Task: estimate the PBEsol+D3(BJ) result for cubic K3AlF6 (starting from the Fm-3m structure).
Answer: calculated minimum direct band gap 6.697 eV

Task: estimate the DFT-r2SCAN result for Hf2SiO6 (space group C2/c).
Answer: theoretical density 7.56 g/cm^3, energy relative to competing phases 52 meV/atom and cohesive energy of the solid 7.34 eV/atom